Simulation summary

| crystal | space group | method | remark | result |
|---|---|---|---|---|
| HfPdBi2O6 | P21/c, #14 | DFT-r2SCAN | - | volume of the unit cell 1130 Å³; number of atoms in the cell 80; volume per atom 14.12 Å³ |
| CsSb2Cl7 | P-1, #2 | r2SCAN+rVV10 | - | volume of the unit cell (Z = 2) 614.8 Å³ |
| MnCo3 | P-6m2 | DFT-r2SCAN | - | volume of the unit cell (Z = 1) 46.12 Å³ |
| Al4Ga6ScYN12 | C2, #5 | DFT-r2SCAN | - | volume of the unit cell 567.2 Å³; number of atoms in the cell 48 |
| PbHgO2 | Pmma | PBE+D3(BJ) | - | volume of the unit cell 129.7 Å³; number of formula units Z 2 |
| CoVB | Pnma, #62 | DFT-r2SCAN | - | volume of the unit cell (Z = 4) 112.0 Å³ |
| AlIn3N3As | Pmm2, #25 | DFT-HSE06 | - | volume of the unit cell 134.5 Å³; number of atoms in the cell 8 |
| YAl2 | Fd-3m | DFT-PBEsol | - | volume of the unit cell (24 atoms) 475.9 Å³ |
| Heusler Pd2TiSn | Fm-3m | vdW-DF-cx | - | volume of the unit cell 260.6 Å³; number of atoms in the cell 16 |
| Mn2Mo | Fmmm | r2SCAN+rVV10 | doubtful | volume of the unit cell 171.0 Å³; number of formula units Z 4; volume per atom 14.25 Å³ |
| PbInTeF | P4/nmm, #129 | DFT-PBEsol | - | volume of the unit cell (8 atoms) 198.7 Å³ |
| MoV | Pm-3m, #221 | DFT (LDA) | - | volume of the unit cell (Z = 1) 27.43 Å³ |
| Ga12CrY4 | Im-3m, #229 | DFT-r2SCAN | - | volume of the unit cell (Z = 2) 638.5 Å³ |
| Zn2KRbAs2 | P-3m1, #164 | DFT-PBEsol | - | volume of the unit cell (6 atoms) 160.9 Å³ |
| chalcopyrite silver selenogallate | I-42d, #122 | CHGNet 0.3.0 (machine-learned potential) | - | volume of the unit cell (16 atoms) 413.4 Å³; volume per atom 25.84 Å³ |
| Cs4GeCl6 | R-3c, #167 | r2SCAN+rVV10 | - | volume of the unit cell (hexagonal axes) 2335 Å³; number of formula units Z 6 |
| Al2InN3 | P3m1, #156 | PET-OMAD-S (machine-learned potential) | - | volume of the unit cell 72.48 Å³; number of formula units Z 1 |
| Cd6SSe5 | Cm, #8 | PET-OMAD-S (machine-learned potential) | - | volume of the unit cell (Z = 2) 661.5 Å³; volume per atom 27.56 Å³ |
| Zn2AgLa | Fm-3m, #225 | DFT-HSE06 | - | volume of the unit cell (Z = 4) 338.4 Å³ |
| HfScB4 | Pmmm, #47 | DFT-r2SCAN | - | volume of the unit cell (6 atoms) 59.64 Å³ |
| GeTc2O6 | P-31m, #162 | DFT-r2SCAN | - | volume of the unit cell (Z = 1) 89.01 Å³ |
| Ti6CO2 | Pnnm, #58 | DFT-r2SCAN | - | volume of the unit cell 222.9 Å³; number of atoms in the cell 18 |
| AgGaCl4 (silver tetrachlorogallate) | I-4, #82 | DFT-PBEsol | - | volume of the unit cell 338.5 Å³; number of atoms in the cell 12; volume per atom 28.21 Å³ |
| Li4H16As3PC4O12 | P1, #1 | PET-OMat-S+D3(BJ) (machine-learned potential) | - | volume of the unit cell (40 atoms) 411.3 Å³ |
| monoclinic iron(III) sulphate | - | r2SCAN+U | - | volume of the unit cell 835.0 Å³; number of formula units Z 4; volume per atom 12.28 Å³ |
| Pb2F3 | P4/mmm, #123 | r2SCAN+rVV10 | - | volume of the unit cell (80 atoms) 1472 Å³ |
| Cu3MnTi4 | P4/mmm, #123 | DFT (LDA) | doubtful | volume of the unit cell 105.5 Å³; number of atoms in the cell 8 |
| InAu3 | Pm-3m, #221 | rev-vdW-DF2 | - | volume of the unit cell (4 atoms) 73.93 Å³ |
| gamma-Ca2SiO4 | Pnma | DFT-r2SCAN | - | volume of the unit cell (Z = 4) 383.9 Å³ |
| WHf2S3Te3 | Cm, #8 | vdW-DF | - | volume of the unit cell 480.9 Å³; number of atoms in the cell 18 |
| Al2(SeO4)3 | Pbcn | DFT-r2SCAN | - | volume of the unit cell 866.3 Å³; number of formula units Z 4 |
| W4S3Se5 | Pm, #6 | DFT (LDA) | - | volume of the unit cell (12 atoms) 224.1 Å³ |